Calculated properties

Calculations on LiBr·2H2O (P21/c) with r²SCAN+rVV10 yield a volume of 11 Å³/atom.
With HSE06 + SOC, we obtain for electrons in Ca5Si2N6 (C2/m) a Seebeck coefficient at 600 K (doping 1e+18 per cm³) of -649 μV/K, a Seebeck coefficient at 600 K (doping 1e+19 per cm³) of -451 μV/K, a Seebeck coefficient at 600 K (doping 1e+20 per cm³) of -256 μV/K and a Seebeck coefficient at 600 K (doping 1e+21 per cm³) of -91 μV/K.
Calculations on Pu₄MoO₁₀ (#166) with HSE yield a theoretical least direct gap of 1.67 eV.
Calculations on Y₆AgTe₃Se₂ (#12) with r²SCAN+rVV10 yield an interband ε2 (0.5 eV) of 35, an interband ε2 (0.75 eV) of 35, an interband ε2 (1 eV) of 30, an interband ε2 (1.25 eV) of 19, an interband ε2 (1.5 eV) of 12 and an interband ε2 (2 eV) of 7.0.